First-principles data

PET-OMat-S (machine-learned potential) predicts that Ca3Cu2Pt6Sr (R3m) has a cell volume (hexagonal axes) of 677.9 Å³ and a number of formula units Z of 3.
DFT (PBEsol) gives MnRhP (Pnma) a unit cell volume of 152.5 Å³ and a number of formula units Z of 4.
r²SCAN+D4 predicts that calcite-type vanadium borate has a cell volume V (hexagonal axes) of 266.4 Å³, a number of atoms in the cell of 30 and a volume per atom of 8.880 Å³.
PW91 gives K5AgSe3 (P-62m) a unit cell volume (Z = 1) of 334.8 Å³ and a volume per atom of 37.20 Å³.
PET-OMAD-S+D3(BJ) (machine-learned potential) predicts that BaSrCaAs2 (Cmc21) (remark: doubtful: it relaxed to a cell whose proportions differ from the given one's by over 8%) has a volume of the unit cell (Z = 4) of 607.1 Å³ and a volume per atom of 30.36 Å³.
HSE06 hybrid DFT predicts that MnVBO4 (Pnma) has a cell volume V of 264.6 Å³ and a number of formula units Z of 4.
r2SCAN meta-GGA gives AgAlS2 (Pna21) a cell volume V (Z = 4) of 341.0 Å³.
Stillinger-Weber (force field) predicts that Cd5S4Se (Cm) has a unit cell volume of 507.7 Å³ and a number of formula units Z of 2.
rVV10 gives C16H4F6P2Se2 (P-1) a unit cell volume (Z = 1) of 380.6 Å³.
r²SCAN+rVV10 predicts that AlF4H2NaSr (P321) has a volume of the unit cell of 344.5 Å³ and a number of formula units Z of 3.
DFT (PBE) gives MgRh4SbAs2 (P4/mmm) a unit cell volume of 142.3 Å³, a number of formula units Z of 1 and a volume per atom of 17.79 Å³.
DFT (PBEsol) gives NaIO4 (sodium periodate) (P2_1/c) a unit-cell volume of 155.0 Å³ and a number of formula units Z of 2.
DFT-LDA predicts that CaMg5SnGeO2 (Amm2) has a cell volume V (20 atoms) of 318.6 Å³.
MACE-MPA-0 (machine-learned potential) gives PdSi2Ti (P4/mmm) a unit-cell volume (Z = 1) of 55.88 Å³.
PET-OMAD-S (machine-learned potential) predicts that AgB2CuS4 (I-4) has a conventional cell volume (Z = 2) of 236.0 Å³.
r2SCAN meta-GGA gives Tc2O7 (technetium heptoxide) (Pbca) a volume of the conventional unit cell (Z = 4) of 570.6 Å³ and a volume per atom of 15.85 Å³.